Calculations on WNi3Ga2 (P4/mmm) with DFT-r2SCAN yield a unit cell volume (Z = 1) of 73.58 Å³ and a volume per atom of 12.26 Å³.
Calculations on L12 ZnCu3 with DFT-PBE yield a unit cell volume of 50.15 Å³ and a number of atoms in the cell of 4.
With DFT-r2SCAN, we obtain for CaRu4Bi12 (Im-3) a unit cell volume of 920.7 Å³, a number of atoms in the cell of 34 and a volume per atom of 27.08 Å³.
Calculations on orthorhombic SbGa2NAs2 (Imm2) with DFT-HSE06 yield a unit cell volume of 248.5 Å³ and a number of atoms in the cell of 12.